{"formula": "Ca2 F8 Sr1 V1", "sg": "P2/m", "xc": "r2SCAN+U", "total magnetic moment per atom [μ_B/atom]": 0.25}